First-principles data

Q: What does r²SCAN+rVV10 give for CdCN<sub>2</sub> (R-3m, #166)?
A: The volume of the conventional unit cell (hexagonal axes) is 156.4 Å³ and the number of formula units Z is 3.

Task: estimate the CHGNet 0.3.0 (machine-learned potential) result for VGeO<sub>4</sub> (I4<sub>1</sub>md, #109).
Answer: volume of the conventional unit cell (Z = 4) 241.5 Å³